DFT results

Q: What does r2SCAN give for monoclinic MgSn5Te6 (C2/m) (remark: without LO-TO splitting)?
A: The maximum zone-center phonon frequency (no LO-TO splitting) is 162 cm-1.

Task: estimate the r2SCAN result for cubic TmH2 (Fm-3m) (remark: without LO-TO splitting).
Answer: maximum zone-center phonon frequency (no LO-TO splitting) 1205 cm-1